Simulation summary

Q: What does DFT (r2SCAN) give for La$_{5}$AlGe$_{2}$ (I4/mcm)?
A: The electrons per atom (filled shells, La 5d) is 2.1, the band centre from the Fermi level (filled shells, La 5d) is -1.45 eV, the electrons per atom (filled shells, La 4f) is 0.1, the band centre from the Fermi level (filled shells, La 4f) is -1.10 eV, the electrons per atom (filled shells, Al 3p) is 2.3 and the band centre from the Fermi level (filled shells, Al 3p) is -1.10 eV.

Task: estimate the DFT (r2SCAN) result for K$_{2}$Cd(CO$_{3}$)$_{2}$ (R-3m).
Answer: electrons per atom (filled shells, O 2p) 4.9 and band centre from the valence band top (filled shells, O 2p) -3.19 eV